- CdGa₂Te₂Se₂ (C2): PET-OMat-S (machine-learned potential) cell volume V 425.9 Å³, number of atoms in the cell 14
- B3N2As (R32): r2SCAN+rVV10 unit-cell volume (hexagonal axes) 476.0 Å³, number of atoms in the cell 36, volume per atom 13.22 Å³
- Ru₃Ir₂Co (P-3m1): GGA-PBEsol conventional cell volume 79.06 Å³, number of atoms in the cell 6
- LaCuOTe (P4/nmm): r²SCAN unit-cell volume (Z = 2) 163.7 Å³, volume per atom 20.46 Å³
- RhCo₂Sn (P4/mmm): r2SCAN+rVV10 unit cell volume (Z = 1) 56.04 Å³
- Sn2SSe (R-3m): PET-MAD-S 1.6 (machine-learned potential) conventional cell volume (hexagonal axes) 312.5 Å³, number of formula units Z 3, volume per atom 26.04 Å³
- β-YSF: GGA-PBE conventional cell volume 240.6 Å³, number of atoms in the cell 12, volume per atom 20.05 Å³
- K₂MgGeO₄ (Pca2₁): r²SCAN cell volume V (64 atoms) 984.3 Å³
- AgCuAl₃ (P3m1): GGA-PBEsol unit cell volume (5 atoms) 79.95 Å³
- Li₃SbSSe₃ (R3m): r²SCAN unit cell volume (hexagonal axes) 750.6 Å³, number of formula units Z 3
- TiS₃ (P2₁/m): r2SCAN+D4 conventional cell volume 149.6 Å³, number of atoms in the cell 8, volume per atom 18.70 Å³
- K₂CeO₃ (C2/m): r²SCAN unit cell volume 420.7 Å³, number of atoms in the cell 24, volume per atom 17.53 Å³
- TaAuAl (P4/nmm): r²SCAN conventional cell volume 102.4 Å³, number of atoms in the cell 6
- TaNbN₂ (P4/mmm): r²SCAN volume of the unit cell 42.81 Å³, number of atoms in the cell 4
- Zr₃Ni₂Si₄ (C2/m): GGA-PBEsol volume of the conventional unit cell 271.5 Å³, number of formula units Z 2, volume per atom 15.08 Å³
- In5NP3As (Imm2): GFN1-xTB (tight binding) volume of the unit cell (20 atoms) 494.3 Å³